First-principles data

Crystal	Space group	Functional	Remark	M_tot [μB per formula unit]
trigonal CrMgRb2H6	P-3m1	LDA	another spin order may be lower	2.0